Calculated properties

crystal	space group	system	theory	remark	result
Cu6AgZn12	R-3, #148	-	r2SCAN	-	electronic DOS at the Fermi energy 0.23 per eV per atom
beta-K2CO3	C2/c	interstitial O, in the growth that favours it most	r2SCAN with HSE06 band edges	-	midgap formation energy 2.00 eV
C	Fd-3m	Mg on C's site next to a vacancy of C	HSE06	Mg_C–v_C(-3) may not be converged	(2-/3-) level relative to the valence band maximum 4.25 eV; (2-/3-) level's depth below the conduction band minimum 1.06 eV
In4P6N12S	Cm, #8	-	r2SCAN	-	electron effective mass along the c axis 0.97 mₑ; effective electron mass in the b direction 1.6 mₑ; effective mass of electrons normal to the (100) plane 2.4 mₑ
Sr6Y2Al4O15	C2, #5	electrons in the conduction band	r2SCAN + spin-orbit coupling	-	S (900 K, doping 1e+18 cm⁻³) -533 μV K⁻¹; S (900 K, doping 1e+19 cm⁻³) -336 μV K⁻¹; S (900 K, doping 1e+20 cm⁻³) -155 μV K⁻¹
KV(HPO3)2	Cmc2_1, #36	-	r2SCAN+U	-	principal component of the electric field gradient at the potassium site 0.24 ×10²¹ V/m²; EFG asymmetry parameter η at the K site 0.60; absolute value of eQV_zz/h at the potassium nucleus 0.344 MHz; highest-frequency K NQR line 0.182 MHz; principal component of the electric field gradient at the vanadium site 7.00 ×10²¹ V/m²; EFG asymmetry parameter η at the V site 0.96
MnTaMoO6	P4_2nm, #102	absolute temperature 600 K	r2SCAN+U	-	phononic part of the thermal conductivity 2.6 W/mK; isotopically pure lattice thermal conductivity 2.6 W/mK; lattice thermal conductivity at a crystallite size of 100 nm 2.3 W/mK; phononic thermal diffusivity 0.78 mm²/s; volumetric specific heat at constant volume 3.32 MJ/(m³ K); heat-capacity-weighted mean anharmonic linewidth relative to frequency (%) 6.9
TiFe4Ir	F-43m, #216	-	r2SCAN	-	modulus of the Ti atomic spin moment with SO coupling 0.78 Bohr magnetons; modulus of the Fe atomic spin moment with SO coupling 2.71 Bohr magnetons; modulus of the Ir atomic spin moment with SO coupling 0.82 Bohr magnetons; net spin magnetic moment including spin–orbit interaction 10.26 μB per formula unit
film of Sb2Se3(100) (Pnma) on MoO3(100) (Pnma)	-	-	r2SCAN+rVV10 with HSE06 band edges	-	valence band offset (film relative to the substrate) 2.53 eV; conduction band offset (film relative to the substrate) 0.668 eV
SrIrZn3	P4/nmm, #129	-	r2SCAN	-	modulus of elasticity in shear 24.9 GPa; modulus of elasticity in tension 66.5 GPa; transverse contraction ratio 0.34; density ρ 7.63 g/cc; incompressibility K 63.2 GPa; universal anisotropic index 2.9
Y2Co2CIn2	C2/m, #12	-	r2SCAN	-	length of lattice vector a 11.31 Å; b 3.914 Å; unit-cell edge length c 7.410 Å; density ρ 6.823 g/cc; mean distance to the closest neighbouring atom 2.215 Å; angle between the a and c axes of the conventional cell 127.2 deg
KV(SO4)2	C2/m	at 300 K	r2SCAN+U	-	cubic anharmonicity of the forces at classical thermal amplitudes as a percentage of the harmonic term 14
ordered Mg0.5Cd0.5Te	P-4m2, #115	-	B3PW91	doubtful: it includes the strain energy of another functional's geometry	energy relative to the composition-weighted average of CdTe and MgTe in their F-43m forms 1.440 meV atom⁻¹
Tl2NpGeSe4	P2/m, #10	-	r2SCAN+rVV10 shifted to the HSE06 gap	-	computed energy difference ΔE (absorption onset minus band gap) 0.30 eV; threshold energy for direct absorption of 10 per micrometer 2.18 eV; absorption coefficient at 589 nm from direct transitions 6.1 per μm; photovoltaic efficiency limit of a 0.5 μm film from direct optical transitions 23.7 %
CaNiAl2	Cmcm, #63	-	r2SCAN	-	real dielectric function ε1(633 nm) -1.7; Im(ε) at 633 nm 12
NaAlNb(PO4)3	R3c, #161	-	r2SCAN	-	effective mass of holes in the a–b plane 1.6 mₑ; hole effective mass along c 5.5 mₑ